Calculated properties

crystal & symmetry & functional & remark & total magnetic moment [μB per formula unit] \\
\hline
monoclinic Ba$_8$TaNb$_{15}$O$_{48}$ & Cm & r²SCANh & - & 0.00 \\
rock-salt MnO & Fm-3m & r²SCAN+D4 & in its own antiferromagnetic order & 0.00 \\
hexagonal Mn$_5$Si$_3$ & P6$_3$/mcm & r²SCAN0 & in its own antiferromagnetic order & 0.00 \\
orthorhombic Ru$_3$As$_2$P & Pnma & GGA-PBEsol & - & 0.00 \\
tetragonal RbKMnF$_4$ & I4mm & HSE06 & other calculations of this phase find no net moment & 5.00 \\
trigonal TaW$_2$Si$_4$N$_9$ & P3m1 & r²SCAN & - & 0.00 \\
cubic Rb$_2$TlCuF$_6$ & Fm$\bar{3}$m & r²SCAN & - & 0.00 \\
L12 Pd$_3$Fe & - & AM05 & - & 4.33 \\
hexagonal BaAu$_2$ & P6/mmm & GGA-PBE & - & 0.00 \\
trigonal Pd$_5$In$_4$ & P$\bar{3}$m1 & r²SCAN & - & 0.00 \\
monoclinic HfVSe$_4$ & P2$_1$/c & GGA-PBEsol & another spin order may be lower & 1.04 \\
cubic LiGdNiGe & F$\bar{4}$3m & r²SCAN & - & 0.00 \\
Heusler MnIr$_2$Al & - & HISS & other calculations of this phase find no net moment & 4.40 \\
orthorhombic Hf$_6$AlP$_2$ & Pnma & r²SCAN+rVV10 & - & 0.00 \\
samarium pyrogermanate pyrochlore & - & r²SCAN & 4f moments left out & 0.00 \\
Fe2CoNi5 & Cmmm & HSE06 & another spin order may be lower & 13.21 \\
gamma-lanthanum metaborate & - & r²SCAN & - & 0.00 \\
MnCoPt3Ni3 & P-4m2 & r²SCAN & another spin order may be lower & 9.47 \\
Pt3Si & Pnma & r²SCAN & - & 0.00 \\
tetragonal rhodium dioxide (RhO$_2$) & I4/m & r²SCAN+rVV10 & the magnetic order is undecided & 0.00 \\
orthorhombic ZrTiN$_2$I$_2$ & Pmm2 & r²SCAN+D4 & - & 0.00 \\
hexagonal La$_6$ZnIn$_2$ & P$\bar{6}$2m & r²SCAN & - & 0.39 \\
BeInCl2 & P-4m2 & r²SCAN & - & 0.00 \\
PbFCl-type gadolinium oxychloride & - & B3LYP & other calculations of this phase find no net moment & 7.00 \\
pyrochlore scandium pyrogermanate & - & r²SCAN+rVV10 & - & 0.00 \\
inverse spinel magnesium indium sulfide & Imma & HSE06 & - & 0.00 \\
CsAsO3 & P-421c & r²SCAN & - & 0.00 \\
Na2CeScCl8 & P2/m & r²SCAN+U & - & 1.00 \\
cubic perovskite AgZnF$_3$ & - & r²SCAN & - & 0.00 \\
cubic V$_3$Mn$_3$Ga$_2$ & Pn$\bar{3}$m & r²SCAN & - & 7.35 \\
AgCuFeCrO4 & P2/c & r²SCAN+U & the magnetic order is undecided & 2.0 \\
KLaNiO3 & C2/m & r²SCAN & - & 0.00 \\